First-principles data

formula, symmetry, functional, density-of-states mass of conduction electrons [m_0], electron effective density of states (Nc) at room temperature [cm^-3], energy separation to the next conduction band [eV], effective mass of holes [m_0], valence band DOS mass [m_0], effective density of states for holes at room temperature [cm^-3]
Ba5Zr2N6, P-1, r2SCAN meta-GGA, 0.59, 1.1e+19, 0.57, 5.6, 8.8, 6.5e+20
C2H4N4S, P21/c, r²SCAN+rVV10, 6.0, 3.7e+20, 0.00, 5.3, 6.2, 3.9e+20
InVO2(SeO3)2, Pm, r2SCAN meta-GGA, 10, 8.2e+20, 1.02, 3.2, 2.9, 1.2e+20
CsK2CaBr5, Immm, r²SCAN+rVV10, 0.40, 6.4e+18, 0.78, 1.9, 7.4, 5.1e+20